Calculated properties

compound  symmetry  case  functional  result
NaYTe4O10  P4_2/nbc, #133  -  r2SCAN shifted to the HSE06 gap  static refractive index n(0) 1.92; electronic contribution to the dielectric constant 3.70; n(589 nm) 1.97; Δn (long-wavelength limit) 0.141; birefringence (λ = 589 nm) 0.162; Abbe coefficient 26
Ge2SiO6  Pbcn, #60  -  HSE06  calculated band-gap energy 5.02 eV
MnSn2Sb3Te2  R-3m  -  r2SCAN  cell volume per atom 28.8 Å³ per atom
EuGa2Br8  C2/m, #12  -  r2SCAN+rVV10  electric field gradient Vzz at Eu 7.77 ×10²¹ V/m²; (Vxx − Vyy)/Vzz at the Eu site 0.94; Eu NQCC (absolute value) 170 MHz; highest zero-field quadrupole resonance frequency of the Eu nuclei 45.3 MHz; electric field gradient Vzz at Ga -3.68 ×10²¹ V/m²; (Vxx − Vyy)/Vzz at the Ga site 0.21
BaSi2-type strontium digermanide  -  (100) surface, top layer Sr, then Ge  r2SCAN  surface relaxation Δz of the outer Sr atoms (relative to the slab center, outward positive) -0.35 Å
ScMg2Al  Pmmm, #47  -  r2SCAN  Al NQCC (absolute value) 6.14 MHz; highest zero-field quadrupole resonance frequency of the Al nuclei 1.73 MHz
Ca3As2P  P-62m, #189  positive charge carriers (holes)  HSE06+SOC  maximum PF/τ at room temperature 3.9 ×10¹⁰ W/(m K² s); maximum PF/τ at 600 K 13 ×10¹⁰ W/(m K² s); maximum PF/τ at 900 K 25 ×10¹⁰ W/(m K² s)
Mg3Pd3Ga2  Cmcm, #63  -  PET-OMAD-S (machine-learned potential)  cell volume per atom 16.8 Å³ per atom